DFT results

[r2SCAN+D3(BJ)] ordered Cd0.5Hg0.5S0.5Se0.5 [P3m1]: formation energy from the elements = -0.51 eV atom⁻¹
[r2SCAN+rVV10] NaMn2SbSe [I4mm]: formation energy from the elements = -0.61 eV atom⁻¹
[r2SCAN meta-GGA] K3HoO3 [C2/m]: formation energy from the elements = -2.15 eV atom⁻¹
[r2SCAN+U] NaMnCl3 [R-3]: formation energy from the elements = -1.82 eV atom⁻¹; vs measured: formation enthalpy = -214.5 kcal/mol (298 K, solution calorimetry)
[DFT (PBE)] Ti3PdO [Pm-3m]: formation energy from the elements = -1.30 eV atom⁻¹
[r2SCAN+rVV10] Pb2GeBr6 [P31m]: formation energy from the elements = -0.86 eV atom⁻¹
[r2SCAN meta-GGA] Hf2BeP2 [P6_3/mmc]: formation energy from the elements = -0.98 eV atom⁻¹
[r2SCAN meta-GGA] Er2O2(SO4) [I-42m]: formation energy from the elements = -2.92 eV atom⁻¹
[DFT (PBE)] Ta3TiC4 [Pm-3m]: formation energy from the elements = -0.76 eV atom⁻¹
[MACE-MPA-0 (machine-learned potential)] BaSrHf2O6 [R3m] (remark: doubtful): formation energy from the elements = -3.52 eV atom⁻¹
[r2SCAN meta-GGA] Cu2ScS4 [P-3m1]: formation energy from the elements = -0.98 eV atom⁻¹
[r2SCAN+rVV10] PdGa2S4 [P2_1/c]: formation energy from the elements = -0.69 eV atom⁻¹